Calculated properties

YCdAsSe [P3m1]; DD-r2SCANH with spin-orbit coupling; theoretical E_gap: 1.80 eV